DFT results

Y5ScN6 (space group C2/m), C on N's site, site 8j at 0.24 0.34 0.75
functional: r2SCAN with HSE06 band edges
(+1/+3) charge transition level above the VBM: 0.25 eV
(+1/+3) charge transition level below the CBM: 0.82 eV
(0/+1) charge transition level above the VBM: 0.41 eV
donor ionization energy (0/+1): 0.65 eV
acceptor ionization energy (−1/0): 0.77 eV
(−1/0) charge transition level below the CBM: 0.29 eV

NaGaAlAsTe2 (space group No. 25)
functional: G0W0 with spin-orbit coupling
calculated E_g: 1.59 eV